Simulation summary

[LAK] monoclinic Sn3Si2Ge4C3 (Cm, #8) (remark: doubtful: it includes the strain energy of another functional's geometry): alloy formation enthalpy from the R3m parent compounds SnGe2C and SnSi2C = -28.84 meV atom⁻¹